DFT results

Formula, Space group, System, Method, Remark, E_form [eV]
CrN5Ti2Zr2, "I4mm, No. 107", "neutral zirconium-site vacancy (site 2 of 2), vs. pure elements, 50 atoms/cell", r2SCAN, not the ground state, 2.5
AuPd2Sc5, "I4/mcm, No. 140", "neutral scandium-site vacancy (12-fold site), vs. pure elements, 32 atoms/cell", r2SCAN+SOC, doubtful: it includes the strain energy of another functional's geometry, 2.1
Cd4Hg3S6Se, "R3m, No. 160", "neutral selenium-on-sulfur antisite defect (site 1 of 6), vs. pure elements, 42 atoms/cell", BEEF-vdW, doubtful: it includes the strain energy of another functional's geometry, 0.3
IrPt2CuAl8, C222, "neutral Pt vacancy (next to 8 Al and 2 Ir), 36-atom cell, from the pure elements", PBEsol, -, 2.1
Ni2O7V2, "P21/c, No. 14", "neutral nickel-site vacancy, lattice site 4e, (x, y, z) = (0.3, 0.11, 0.18), at the Ni-rich chemical potential", r2SCAN+U, -, 5.3
delafossite CuO2Sm, -, "neutral oxygen-site vacancy, O-rich", r2SCAN, -, 5.5
Cd2Hg3STe4, "Cm, No. 8", "neutral cadmium-site vacancy (next to 3 S and 1 Te), vs. pure elements, 30 atoms/cell", HSE06, doubtful, 3.2
AgAs3Ca2Cu4, "P-4m2, No. 115", "neutral arsenic-site vacancy (4-fold site), vs. pure elements, 30 atoms/cell", optPBE-vdW, doubtful: it includes the strain energy of another functional's geometry, 1.8
BGe3Mn5, "P63/mcm, No. 193", "neutral boron-on-manganese antisite defect (8-fold site), vs. pure elements, 36 atoms/cell", PBEsol, -, 2.2
Ni(HCO2)2·2H2O, "P21/c, No. 14", "neutral oxygen-site vacancy, O-rich", r2SCAN+U, -, 3.8
PdSi3Sr, "I4mm, No. 107", "neutral strontium-site vacancy, Sr-rich", r2SCAN, -, 3.6
In3AlAsSb3, C2, "neutral Al-on-As antisite, 48-atom cell, from the pure elements", PET-OMAD-S (machine-learned potential), -, 2.0
F6GaRu, "R-3, No. 148", "neutral fluorine-site vacancy, vs. pure elements, 32 atoms/cell", HSE06, doubtful: it includes the strain energy of another functional's geometry, 4.4
In3Ga5As8, R3m, "neutral As vacancy (site 6 of 8), 48-atom cell, from the pure elements", r2SCAN, "doubtful: the cells may differ in a second way, such as a distortion that only some of them made, so their differences needn't come from the stated change", 3.5
InSn2Y2, "P4/mbm, No. 127", "neutral tin-site vacancy, vs. pure elements, 30 atoms/cell", PBEsol, doubtful, 1.3
Cl2O2Pb2Sr, "C2/m, No. 12", "neutral lead-site vacancy, vs. pure elements, 28 atoms/cell", rVV10, -, 4.6